{"formula": "cobalt triantimonide (100)", "sg": "Im-3, no. 204", "case": "without spin polarization", "xc": "r2SCAN+rVV10", "E_surf [J/m²]": 1.09}